Formula & Method & Remark & Conduction band discontinuity ΔE$_{c}$ (positive if higher in KNbO$_{3}$) [eV] \\
\hline
SrSnO$_{3}$/KNbO$_{3}$ heterojunction grown on BaTiO$_{3}$(001) & a dielectric-dependent hybrid+SOC & this method failed a lab check: barrier for electrons & -0.969 \\